Computed values

With DFT (r2SCAN), we obtain for orthorhombic Y5W2C7 in Cmmm (remark: metallic, and in good metals electrons carry most of the heat) a bulk over shear modulus of 1.71, a longitudinal sound speed of 6.19 km/s, a transverse sound speed of 3.54 km/s, a mean sound speed of 3.94 km/s, a Debye temperature of 480 K and a minimum lattice thermal conductivity of 1.2 W/(m K).
Calculations on tetragonal Ag2MgGeTe4 in I-4 with DFT (r2SCAN) yield a bulk modulus of 42 GPa.
Calculations on SrFe2Se4 in I4/m (+0.8% biaxial strain in the (001) plane) with DFT-PBEsol yield a density of states within about 0.2 eV of the Fermi level of 0.706 states/eV per atom, a spin polarisation near the Fermi level of -24.05 %, a largest spin moment on one atom of 0.494 μB, an energy relative to the unstrained cell of 0.622 meV/atom and a mean in-plane stress, positive in tension of 0.657 GPa.
With SevenNet-0+D3(BJ) (machine-learned potential), we obtain for triclinic ZrS2I2 in P-1 (remark: without LO-TO splitting) a top optical phonon of 492 cm⁻¹.